Calculated properties

When CB electrons in ordered Mg0.25Cd0.75Te [No. 215] is calculated with HSE06 + SOC, the thermopower at 900 K for a doping level of 1e+18 cm⁻³ is -378 μV K⁻¹, the thermopower at 900 K for a doping level of 1e+19 cm⁻³ is -193 μV K⁻¹ and the thermopower at 900 K for a doping level of 1e+20 cm⁻³ is -70 μV K⁻¹.